DFT results

With r2SCAN, we obtain for F₆NiSr (R-3) a unit-cell volume (hexagonal axes) of 319.0 Å³ and a number of atoms in the cell of 24.

Calculations on PbS (Amm2) with PET-OMAD-S (machine-learned potential) yield a cell volume V of 345.1 Å³ and a number of formula units Z of 6.

With r2SCAN, we obtain for Al₆Co₅Cu (Cmmm) (remark: doubtful) a unit-cell volume of 279.8 Å³ and a number of atoms in the cell of 24.

With HSE06, we obtain for Ba₃Li₂O₈ (C2/c) a volume of the conventional unit cell (Z = 4) of 748.3 Å³.

Calculations on CuGeO₃ (P2₁/c) with SevenNet-l3i5 (machine-learned potential) yield a unit-cell volume (Z = 4) of 213.8 Å³ and a volume per atom of 10.69 Å³.

Calculations on GeO₆Si₂ (C2) with PBEsol yield a unit cell volume of 235.5 Å³ and a number of atoms in the cell of 18.

With r2SCAN, we obtain for CuNSSn (R-3m) a unit cell volume (hexagonal axes, 24 atoms) of 358.2 Å³.

With r2SCAN, we obtain for GeSiTi (Fdd2) a unit cell volume of 357.6 Å³ and a number of atoms in the cell of 24.

Calculations on Mg₄N₄Zr (Cmcm) with HSE06 yield a unit cell volume (36 atoms) of 465.8 Å³ and a volume per atom of 12.94 Å³.

With MACE-MPA-0 (machine-learned potential), we obtain for FeGeNi₃Zn₃ (P4mm) a volume of the conventional unit cell of 101.2 Å³ and a number of atoms in the cell of 8.

Calculations on AuMn₂Zn (P4/mmm) with PBE yield a volume of the conventional unit cell of 60.65 Å³ and a number of formula units Z of 1.

With SevenNet-l3i5 (machine-learned potential), we obtain for GaInO₃ (R3c) a cell volume (hexagonal axes) of 345.2 Å³ and a number of formula units Z of 6.

Calculations on rutile NbO₂ with PBEsol yield a cell volume V of 69.83 Å³ and a number of atoms in the cell of 6.

With rev-vdW-DF2, we obtain for PbTiCSe (R3m) a conventional cell volume (hexagonal axes, 12 atoms) of 295.2 Å³.

With OFR2, we obtain for O₂Y₃ (R-3m) a volume of the unit cell (hexagonal axes) of 262.8 Å³ and a number of formula units Z of 3.

Calculations on Al₂As₆BGa₃ (P3m1) with GFN1-xTB (tight binding) yield a unit cell volume of 256.5 Å³ and a number of formula units Z of 1.

Calculations on O₂Sn (Fddd) with BEEF-vdW yield a unit cell volume of 343.7 Å³ and a number of atoms in the cell of 24.

With PBEsol, we obtain for Al₂Cu₄InS₄ScSe₄ (C2) a unit cell volume (Z = 2) of 666.4 Å³.

With r2SCAN+rVV10, we obtain for Be₂Br₈Pt (C2/m) a cell volume V of 586.3 Å³ and a number of atoms in the cell of 22.

With PET-OMat-S (machine-learned potential), we obtain for GeSi5 (P-3m1) a volume of the conventional unit cell (12 atoms) of 250.8 Å³.

With r2SCAN+SOC, we obtain for MoNbPt₄ (Pmmm) a unit cell volume (Z = 1) of 92.61 Å³.

Calculations on CHf₃InN (P-3m1) with r2SCAN yield a volume of the unit cell (Z = 2) of 185.3 Å³.

With PET-MAD-S 1.6 (machine-learned potential), we obtain for BiCsF₆K₂ (R3) a cell volume V (hexagonal axes, 30 atoms) of 654.5 Å³.

Calculations on Os₂Si₃ (Pbcn) with PBEsol yield a unit cell volume (Z = 8) of 556.8 Å³.

With SG4, we obtain for AlY₂Zn (Immm) a cell volume V of 179.8 Å³ and a number of formula units Z of 2.

With optB88-vdW, we obtain for KMnSe₂ (I-4m2) a unit cell volume of 209.4 Å³ and a number of atoms in the cell of 8.

Calculations on TaNb (Cmme) with MS-PBEl yield a unit cell volume of 142.2 Å³ and a number of formula units Z of 4.

With PET-OMat-S (machine-learned potential), we obtain for CoPdNi4 (P2/m) a volume of the conventional unit cell (6 atoms) of 69.61 Å³.

With SevenNet-l3i5 (machine-learned potential), we obtain for YAl3N4 (I-42m) a unit-cell volume of 197.6 Å³ and a number of atoms in the cell of 16.

With r2SCAN, we obtain for BeCu₃Se₄ (I-42m) a cell volume V (16 atoms) of 309.9 Å³ and a volume per atom of 19.37 Å³.

Calculations on Be₂PdPt (Fm-3m) with PBE yield a unit-cell volume (Z = 4) of 182.7 Å³.

With HSE06, we obtain for La₃O₆Sc (R-3) a volume of the conventional unit cell (hexagonal axes, 60 atoms) of 984.9 Å³.